DFT results

| Crystal | Space group | Method | Remark | Result |
|---|---|---|---|---|
| Ba2SrSnSe4 | P2/m, monoclinic | r2SCAN+rVV10 | - | net magnetic moment 0.00 μB/formula unit |
| HfAu2 | Immm | r2SCAN | the magnetic order is undecided | net magnetic moment 0.2 μB per formula unit |
| PdAlF6 | P-1, triclinic | r2SCAN | - | magnetic moment per formula unit 0.00 μB |
| KTl3CrF5 | R32 | r2SCAN+U | - | net moment per formula unit 0.00 μB |